DFT results

Q: What does r2SCAN with HSE06's shift give for Se-As-Te glass (23 at.% As and 16 at.% Te, balance Se) (remark: a learned potential made the glass)?
A: The refractive index n at λ = 1550 nm is 3.063.

Q: What does r2SCAN with HSE06's shift give for Se-Ge-Te glass (31 at.% Ge and 25 at.% Te, balance Se) (remark: a learned potential made the glass)?
A: The refractive index n at λ = 1550 nm is 3.052.